DFT results

We ran HSE06 on Cu2CdSiS4 in Pmn21 and found that its maximum distance from Cd to its first-shell neighbors is 2.566 angstrom.